- Nb₂SnC MAX phase: PBEsol volume of the conventional unit cell 124.5 Å³, number of atoms in the cell 8, volume per atom 15.56 Å³
- LiBiF4 in I41/a: r2SCAN+rVV10 volume of the conventional unit cell 307.2 Å³, number of atoms in the cell 24, volume per atom 12.80 Å³
- Cd2TeSe in P-4m2: r2SCAN+rVV10 volume of the conventional unit cell (4 atoms) 125.6 Å³, volume per atom 31.39 Å³
- PtAg3 in Pm-3m: HSEsol volume of the conventional unit cell 64.72 Å³, number of atoms in the cell 4
- tetragonal K₂MnCl₂F₄ in I4/mmm: r2SCAN+U volume of the conventional unit cell (18 atoms) 380.9 Å³
- monoclinic MgCd₂Zn₃Te₆ in Cm: r2SCAN volume of the conventional unit cell 758.2 Å³, number of atoms in the cell 24, volume per atom 31.59 Å³
- α-Sm2S3 in Pnma: PBE volume of the conventional unit cell 460.2 Å³, number of formula units Z 4, volume per atom 23.01 Å³
- Ag2SnSb in Fm-3m: LDA volume of the conventional unit cell 335.2 Å³, number of formula units Z 4
- BaSe2 in C2/m: optPBE-vdW volume of the conventional unit cell (Z = 2) 192.3 Å³
- cubic Cs₂CeCl₆ in Fm-3m: optB88-vdW volume of the conventional unit cell 1169 Å³, number of atoms in the cell 36, volume per atom 32.47 Å³
- ScZrP in P4/nmm: PBEsol volume of the conventional unit cell (Z = 2) 110.4 Å³, volume per atom 18.40 Å³
- orthorhombic Ta₂NiS₅ in Cmcm: r2SCAN+rVV10 volume of the conventional unit cell (32 atoms) 630.4 Å³